Formula; Symmetry; System; Method; Defect PL peak position [eV]; Classical capture barrier height in the configuration coordinate diagram [eV]
chalcopyrite InAgS₂; I4̄2d; substitutional vanadium on the silver site; r²SCAN, against HSE06's band edges; 0.49; 0.19